First-principles data

Crystal; Space group; Functional; CV at 50 K [J/(mol K)]; CV at 100 K [J/(mol K)]; CV at 200 K [J/(mol K)]; CV at 298 K [J/(mol K)]; CV at 600 K [J/(mol K)]; CV at 1000 K [J/(mol K)]
VMg6CaO8; #123; r2SCAN+U; 13; 86; 234; 306; 371; 389